When AlNi2Li3O6 [C2/m] is calculated with r2SCAN+U, the net magnetization is 0.0 μ_B/atom.